crystal, space group, method, result
RbK2TlF6, P21/c, r2SCAN, minimum Tl–F interatomic distance 2.16 Å; minimum K–F interatomic distance 2.63 Å; minimum Rb–F interatomic distance 2.66 Å
Li2TlInCl6, R-3, r²SCAN+rVV10, minimum Li–Cl interatomic distance 2.51 Å; minimum In–Cl interatomic distance 2.52 Å; minimum Tl–Cl interatomic distance 3.18 Å
barium palladium copper antimonide BaPdCuSb2, #129, r2SCAN, minimum Cu–Sb interatomic distance 2.71 Å; minimum Pd–Sb interatomic distance 2.71 Å; minimum Ba–Cu interatomic distance 3.52 Å
K4LaCe3S8, R-3m, r²SCAN+rVV10, minimum Ce–S interatomic distance 2.88 Å; minimum La–S interatomic distance 2.90 Å; minimum K–S interatomic distance 3.21 Å
K3RhV2O8, P-3m1, r2SCAN, minimum V–O interatomic distance 1.65 Å; minimum Rh–O interatomic distance 2.02 Å; minimum K–O interatomic distance 2.57 Å
AgCuAs2Se4, #42, r²SCAN+rVV10, minimum Cu–Se interatomic distance 2.43 Å; minimum As–Se interatomic distance 2.54 Å; minimum Ag–Se interatomic distance 2.69 Å
W3O7F, #65, r²SCAN+U, minimum W–O interatomic distance 1.90 Å; minimum W–F interatomic distance 2.14 Å
CaNi3In2 intermetallic, #191, r2SCAN, minimum Ni–In interatomic distance 2.58 Å; minimum Ca–In interatomic distance 3.16 Å
Sc13Mg2 intermetallic, #2, r2SCAN, minimum Sc–Mg interatomic distance 3.00 Å; first-neighbor distance r(Sc–Sc) 3.04 Å
BaCa2F, Fd-3m, r²SCAN+rVV10, minimum Ca–F interatomic distance 2.31 Å; minimum Ba–Ca interatomic distance 4.43 Å
indium vanadium fluoride InVF6, #163, r²SCAN+U, minimum V–F interatomic distance 1.94 Å; minimum In–F interatomic distance 2.08 Å
scandium nickel silicide Sc3Ni11Si4, #194, r2SCAN, minimum Ni–Si interatomic distance 2.23 Å; minimum Sc–Si interatomic distance 2.69 Å
Mg3IrPd2 intermetallic, #65, r2SCAN, minimum Mg–Ir interatomic distance 2.67 Å; minimum Mg–Pd interatomic distance 2.68 Å
Mg2MnSbO6, #11, r²SCAN+U, minimum Mn–O interatomic distance 1.92 Å; minimum Sb–O interatomic distance 1.94 Å; minimum Mg–O interatomic distance 2.00 Å
Ba2ZnBi6 intermetallic, #12, r²SCAN+rVV10, minimum Zn–Bi interatomic distance 2.83 Å; minimum Ba–Bi interatomic distance 3.63 Å
thallium calcium iron chloride TlCaFeCl5, #15, r²SCAN+U+rVV10, minimum Fe–Cl interatomic distance 2.32 Å; minimum Ca–Cl interatomic distance 2.62 Å; minimum Tl–Cl interatomic distance 3.03 Å